Computed values

Calculations on GaNiPtSc [P6₃mc] with PBEsol+DMFT yield an electronic heat capacity coefficient of 7.096 mJ/(mol K²).
With PBEsol+DMFT, we obtain for the (101) CGa₂V₆ surface [I4/mmm] (4.4 Å film) an electronic heat capacity coefficient of 39.609 mJ/(mol K²).
With PBEsol+DMFT, we obtain for Co₂Cu₂Ni [P1] an electronic heat capacity coefficient of 119.80 mJ/(mol K²).
With PBEsol+DMFT, we obtain for Ni₄PtSr [P-6m2] an electronic heat capacity coefficient of 57.738 mJ/(mol K²).
With PBEsol+DMFT, we obtain for Hf₂SSe₅V [Cm] an electronic heat capacity coefficient of 27.621 mJ/(mol K²).
Calculations on InPd₃ [Pm-3m] (+1.6% uniaxial strain along [111], other dimensions held) with PBEsol+DMFT yield an electronic heat capacity coefficient of 4.712 mJ/(mol K²).
With PBEsol+DMFT, we obtain for Mn2Cr6Co [Immm] an electronic heat capacity coefficient of 51.822 mJ/(mol K²).
Calculations on Cr3Si-type HgTi₃ with PBEsol+DMFT yield an electronic heat capacity coefficient of 12.716 mJ/(mol K²).
Calculations on Nb₃Ta₄ [R-3m] with PBEsol+DMFT yield an electronic heat capacity coefficient of 24.759 mJ/(mol K²).
With PBEsol+DMFT, we obtain for Ni2VSi3 [P-4m2] an electronic heat capacity coefficient of 14.460 mJ/(mol K²).
Calculations on AlB₂Fe₂ [Cmmm] (+2.4% uniaxial strain along [100]) with PBEsol+DMFT yield an electronic heat capacity coefficient of 31.510 mJ/(mol K²).
With PBEsol+DMFT, we obtain for CoSc₄ [I4/m] an electronic heat capacity coefficient of 16.615 mJ/(mol K²).